CsP<sub>2</sub>S<sub>8</sub>Ti (Cc, #9); r2SCAN+rVV10; band center ε_3p − E<sub>VBM</sub> of occupied S states: -2.32 eV
Cl<sub>6</sub>GaInTh (P-31c, #163); r2SCAN+rVV10; energy above hull (E<sub>hull</sub>): 115 meV per atom; cohesive energy E<sub>c</sub>: 3.98 eV/atom; theoretical density: 3.51 g/cc; DFT+SOC formation energy: -1.767 eV/atom
amorphous 67SiO<sub>2</sub>-33BaO (mol%); r2SCAN+rVV10 (remark: a learned potential made the glass); mass per unit volume: 3.70 g/cc
wurtzite MgTe, uniaxial strain ε = -2% along [11-20]; DFT-LDA; lowest Γ-point phonon frequency excluding acoustic modes (imaginary reported as negative): 34.90 cm^-1; mean electronic dielectric constant ε<sub>∞</sub>: 5.624; static refractive index n(0) averaged over directions: 2.372